[DFT (r2SCAN)] Hf2Ti3N5 (Immm): unit-cell volume (20 atoms) = 208.2 Å³
[PET-OMat-S (machine-learned potential)] monoclinic HfScZr₃ (Cm): volume of the unit cell (10 atoms) = 230.7 Å³, volume per atom = 23.07 Å³
[vdW-DF3-opt2] Na2Ti2Sb2O (I4/mmm): unit-cell volume = 281.0 Å³, number of formula units Z = 2
[DFT (r2SCAN)] monoclinic H₃LiNi₂ (C2/m): volume of the unit cell = 155.8 Å³, number of atoms in the cell = 24, volume per atom = 6.490 Å³
[PET-OMat-S (machine-learned potential)] NbTaSi2 (Pmmm): volume of the conventional unit cell = 63.72 Å³, number of formula units Z = 1
[MACE-MPA-0 (machine-learned potential)] InGaB2P4 (P1): unit-cell volume = 403.4 Å³, number of formula units Z = 3
[DFT (PBEsol)] RuGe4 (P3121): cell volume (15 atoms) = 256.5 Å³
[r2SCANh] rhombohedral lead sesquioxide (Pb₂O₃) (R3̄): unit cell volume (hexagonal axes) = 542.1 Å³, number of formula units Z = 6
[DFT (PBEsol)] rhombohedral Ba₂CuFO₂ (R3̄m): cell volume (hexagonal axes) = 378.7 Å³, number of atoms in the cell = 18
[SevenNet-0 (machine-learned potential)] monoclinic HfIr₆Pt₃Zr₂ (C2/m): unit cell volume (Z = 2) = 384.0 Å³, volume per atom = 16.00 Å³
[DFT (r2SCAN)] tetragonal BiBrSTeZn₄ (I4̄m2): cell volume V = 373.2 Å³, number of formula units Z = 2
[PET-OMat-S (machine-learned potential)] orthorhombic MnPdS₂ (Pmm2) (remark: not the ground state): volume of the unit cell = 154.4 Å³, number of atoms in the cell = 8
[PET-OMAD-S (machine-learned potential)] trigonal AsHgP (P3m1): conventional cell volume (3 atoms) = 68.09 Å³
[revTPSS] SnPb4SeTe4 (R3m): cell volume (hexagonal axes, 30 atoms) = 977.1 Å³
[GFN1-xTB (tight binding)] rhombohedral GaInN₂ (R3m): unit cell volume (hexagonal axes) = 179.3 Å³, number of formula units Z = 3, volume per atom = 14.94 Å³
[DFT (r2SCAN)] monoclinic O₄SbTl (P2/c): cell volume = 155.5 Å³, number of formula units Z = 2
[DFT (r2SCAN)] rhombohedral Hg₆O₂₄PbSrTi₈ (R3̄): unit cell volume (hexagonal axes) = 1398 Å³, number of atoms in the cell = 120, volume per atom = 11.65 Å³
[DFT (r2SCAN)] orthorhombic Ag₂Ga₂Zn (Cmc2₁): volume of the conventional unit cell = 339.2 Å³, number of atoms in the cell = 20
[PET-OMAD-S (machine-learned potential)] trigonal TaW (P3m1): unit cell volume = 102.8 Å³, number of formula units Z = 3
[hybrid DFT (HSE06)] hexagonal CCdFKO₃ (P6̄c2): unit cell volume = 208.0 Å³, number of formula units Z = 2
[rev-vdW-DF2] O1-NiO2 (P-3m1): conventional cell volume = 29.53 Å³, number of formula units Z = 1, volume per atom = 9.843 Å³
[SevenNet-0 (machine-learned potential)] tetragonal C₅HfNbTi₃ (I4mm): unit cell volume = 219.8 Å³, number of formula units Z = 2, volume per atom = 10.99 Å³
[DFT (PBEsol)] Nb4MoAs4 (I4/m): unit-cell volume = 323.1 Å³, number of formula units Z = 2, volume per atom = 17.95 Å³
[GFN1-xTB (tight binding)] orthorhombic Mo₃ReS₈ (Imm2) (remark: doubtful: it relaxed to a cell whose proportions differ from the given one's by over 8%): volume of the conventional unit cell (24 atoms) = 425.6 Å³